First-principles data

r2SCAN+rVV10 with HSE06 band edges gives monolayer hafnium diselenide stacked on monolayer tungsten diselenide an electron barrier from the lower sheet into the upper of -1.22 eV.

r2SCAN+rVV10 with HSE06 band edges predicts that monolayer molybdenum diselenide stacked on monolayer MoSi2N4 has an electron barrier from the lower sheet into the upper of -0.206 eV.

r2SCAN+rVV10 with HSE06 band edges gives monolayer gallium telluride stacked on monolayer germanium monohydride an electron barrier from the lower sheet into the upper of -0.367 eV.

r2SCAN+rVV10 with HSE06 band edges gives monolayer cadmium chloride stacked on monolayer gallium selenide an electron barrier from the lower sheet into the upper of -0.190 eV.